DFT results

Q: What does AM05 give for CaRuCuSi2 (C2)?
A: The DOS within ~0.4 eV of E<sub>F</sub> is 0.470 states/eV per atom.

Q: What does r²SCAN give for BaZnSn2 (Cmcm)?
A: The theoretical fundamental gap including spin–orbit effects is 0.00 eV.

Task: estimate the PBEsol result for InNa<sub>3</sub>Cl<sub>6</sub> (R-3).
Answer: Hill-averaged shear modulus G<sub>H</sub> 9.83 GPa, Young's modulus (Voigt–Reuss–Hill average) 25.85 GPa, elastic modulus C<sub>11</sub> 33.95 GPa, elastic modulus C<sub>12</sub> 16.41 GPa and elastic modulus C<sub>13</sub> 17.94 GPa

Task: estimate the PET-MAD-S 1.6+D3(BJ) (machine-learned potential) result for LuFrS<sub>2</sub> (P6<sub>3</sub>/mmc).
Answer: Hill-averaged shear modulus G<sub>H</sub> 25.97 GPa, Young's modulus (Voigt–Reuss–Hill average) 65.72 GPa, elastic modulus C<sub>11</sub> 85.74 GPa, elastic modulus C<sub>12</sub> 27.71 GPa, elastic modulus C<sub>13</sub> 21.24 GPa and elastic modulus C<sub>33</sub> 109.1 GPa

Task: estimate the RPBE result for Ni<sub>3</sub>Sb(001) (Pmmn).
Answer: adsorption energy of atomic hydrogen at the GGA-RPBE level -0.54 eV, adsorption energy of atomic sulfur at the GGA-RPBE level -1.43 eV and hydrogen adsorption energy minus sulfur adsorption energy calculated with the RPBE functional 0.89 eV

Q: What does PBEsol give for Al<sub>3</sub>PdCa<sub>2</sub> (R-3m)?
A: The DOS within ~0.2 eV of E<sub>F</sub> is 0.492 states/eV per atom, the Hill-averaged shear modulus G<sub>H</sub> is 48.19 GPa, the Young's modulus (Voigt–Reuss–Hill average) is 118.3 GPa, the elastic modulus C<sub>11</sub> is 133.9 GPa, the elastic modulus C<sub>12</sub> is 40.69 GPa and the elastic modulus C<sub>13</sub> is 38.61 GPa.

Task: estimate the r²SCAN result for Sn<sub>2</sub>K<sub>2</sub>Si<sub>2</sub>O<sub>7</sub> (P-3m1).
Answer: in-plane (ab) hole effective mass 2.1 mₑ and hole mass parallel to the c-axis 1.6 mₑ

Q: What does r²SCAN+U give for FeZnP<sub>2</sub>O<sub>7</sub> (P-1) (calculated at 300 K)?
A: The percentage ratio of third-order to harmonic forces under classical thermal sampling is 13, the four-phonon percentage of the total scattering rate of heat-carrying phonons is 15 and the coherences' conductivity κ<sub>C</sub> as a percentage of total lattice thermal conductivity is 19.

Q: What does rVV10 give for perovskite SnCaO<sub>3</sub>?
A: The heat of formation is -2.44 eV atom⁻¹.

Q: What does PBEsol give for Ag<sub>3</sub>Na<sub>2</sub>RbP<sub>2</sub> (R-3m)?
A: The wavenumber of the lowest-lying optical phonon at the Brillouin zone centre (negative if imaginary) is 55.74 cm⁻¹.

Q: What does r²SCAN give for the P-O pair (P<sub>In</sub>–O<sub>P</sub>) in cubic InP (F-43m)?
A: The trap level E<sub>t</sub> − E<sub>v</sub> (3+/+) is -0.15 eV.

Task: estimate the r²SCAN with HSE06 band edges result for C on N's site in Ga3AlN4 (Pm) (site 1a at 0.88 0 0.67).
Answer: trap level E<sub>t</sub> − E<sub>v</sub> (+/0) 0.66 eV, trap depth E<sub>c</sub> − E<sub>t</sub> (+/0) 3.06 eV, trap level E<sub>t</sub> − E<sub>v</sub> (0/-) 1.24 eV and trap depth E<sub>c</sub> − E<sub>t</sub> (0/-) 2.47 eV